Calculated properties

Task: estimate the SOGGA11 result for trigonal In₃Sb₂ (P3̄m1, No. 164).
Answer: average DOS within approximately ±0.2 eV of the Fermi level 0.360 states/eV per atom

Q: What does AFQMC give for orthorhombic F₃KLi₂ (Immm, No. 71)?
A: The cohesive energy Ec is 4.254 eV atom⁻¹.

Task: estimate the HSE06 + SOC result for the aluminum arsenide/AlAs₁₋ₓSbₓ (x = 0.75) heterojunction (substrate: AlAs₀.₆₂₅Sb₀.₃₇₅(001)).
Answer: ΔEc (AlAs₀.₂₅Sb₀.₇₅ relative to AlAs) 0.246 eV, ΔEv (AlAs relative to AlAs₀.₂₅Sb₀.₇₅) -0.726 eV, computed Eg(AlAs) 1.69 eV and computed Eg(AlAs₀.₂₅Sb₀.₇₅) 1.21 eV

Q: What does r2SCAN+rVV10 give for rhombohedral AlINa₂O₆ (R3, No. 146)?
A: The D_calc is 4.24 g/cm^3 and the cohesive energy Ec is 4.18 eV atom⁻¹.

Task: estimate the DFT (r2SCAN) result for tetragonal LaO₂TeY (I4mm, No. 107) (calculated at 300 K).
Answer: κph 5.3 W/m·K, monoisotopic lattice thermal conductivity 5.3 W/m·K, lattice thermal conductivity at a grain size of 100 nm 4.1 W/m·K, thermal diffusivity α (lattice only) 3.0 mm²/s, CV per unit volume 1.74 MJ/(m³ K) and heat-capacity-weighted mean anharmonic linewidth relative to frequency (%) 1.9

Task: estimate the DFT (r2SCAN) result for triclinic B₂BaO₆Zn₂ (P1̄, No. 2).
Answer: barium 5p occupation number per atom 5.9, barycentre of the filled part of the Ba 5p band referenced to the valence band edge Ev -10.61 eV, zinc 3d occupation number per atom 9.9, barycentre of the filled part of the Zn 3d band referenced to the valence band edge Ev -4.37 eV, boron 2p occupation number per atom 1.1 and barycentre of the filled part of the B 2p band referenced to the valence band edge Ev -4.43 eV

Task: estimate the DFT (r2SCAN) result for tetragonal HfMgZr₆ (P4/mmm, No. 123).
Answer: mean net atomic charge of Mg from Bader analysis 1.40 e, mean net atomic charge of Hf from Bader analysis -0.39 e and mean net atomic charge of Zr from Bader analysis -0.17 e

Q: What does DFT (r2SCAN) give for tetragonal CaCo₂GeP (I4mm, No. 107)?
A: The modulus of the cobalt nuclear quadrupole coupling e²Qq/h is 24.1 MHz, the max. NQR freq. (Co) is 5.05 MHz, the principal EFG component Vzz at the Ge site is 9.10 ×10²¹ V/m², the asymmetry parameter η of the Ge EFG tensor is 0.12, the modulus of the germanium nuclear quadrupole coupling e²Qq/h is 43.1 MHz and the max. NQR freq. (Ge) is 7.18 MHz.